Calculated properties

Crystal, Functional, Remark, Result
Ge/In0.0625Al0.9375As on Ge(110), HSE06+SOC, this method failed a lab check: barrier for electrons, conduction-band offset (In0.0625Al0.9375As minus Ge) 0.022 eV
"interface of AgTaO3 with BiScO3, pseudomorphic on NdScO3(001)", a dielectric-dependent hybrid+SOC, this method failed a lab check: barrier for electrons, conduction-band offset (BiScO3 minus AgTaO3) 0.378 eV